BaLuO6Cl in P312 | HSE06 | calculated direct gap Eg,dir 3.009 eV
LiAl2NbO6 in R3 | GW (G₀W₀@r2SCAN) | calculated direct gap Eg,dir 5.774 eV
Li2Mg2TlGaO6 in C2, -0.75% biaxial strain in the (001) plane | LDA | calculated direct gap Eg,dir 2.133 eV
In2Al5As6Sb in R3m, -0.75% biaxial strain in the (0001) plane | sX-LDA (remark: doubtful: the gap is so narrow that the bands may be crossed or inverted) | calculated direct gap Eg,dir 0.017 eV
SrO3 in Aea2, strained +1.5% in shear between [100] and [010] | r²SCAN | calculated direct gap Eg,dir 2.883 eV
HgMg3S4 in R3m | HSE06 | calculated direct gap Eg,dir 2.273 eV | hole eff. mass (directional harmonic avg.) 0.496 m₀
KCdAs in P4/nmm | HSE06 | calculated direct gap Eg,dir 0.964 eV
Sr6SnPbNF in F-43m | r²SCAN | calculated direct gap Eg,dir 0.217 eV
Cd3Hg2Zn3S8 in P3m1, -2% biaxial strain in the (0001) plane | WC | calculated direct gap Eg,dir 0.460 eV
MgY2O4 in Cmce | HSE06 | calculated direct gap Eg,dir 5.750 eV
Sr3Pb5O8 in I4mm, on the lattice of Ba3Pb5O8 | TASK | calculated direct gap Eg,dir 3.082 eV
yttrium pentaphosphide in P21/m, +1.6% strain along [010], no Poisson relaxation | GGA-PBEsol (remark: doubtful: the gap is so narrow that the bands may be crossed or inverted) | calculated direct gap Eg,dir 0.679 eV